Simulation summary

| crystal | symmetry | theory | remark | result |
|---|---|---|---|---|
| Sn3GeO8 | Immm | r²SCAN | - | band edge's slope at 300 K (conduction edge at a fixed lattice) -0.13 meV/K; band edge's zero point shift (conduction edge at a fixed lattice) -109 meV; band edge's shift at 300 K (conduction edge at a fixed lattice) -128 meV |
| YScO3 | Pnma | r²SCAN | - | band edge's slope at 300 K (conduction edge at a fixed lattice) -0.42 meV/K; band edge's zero point shift (conduction edge at a fixed lattice) -333 meV; band edge's shift at 300 K (conduction edge at a fixed lattice) -400 meV |
| RbBC4N4 | I41/a | r²SCAN | The slope is steeper than 3 meV/K, far beyond any that we have tested, so it's doubtful | band edge's slope at 300 K (valence edge at a fixed lattice) 1.82 meV/K; band edge's zero point shift (valence edge at a fixed lattice) 379 meV; band edge's shift at 300 K (valence edge at a fixed lattice) 784 meV |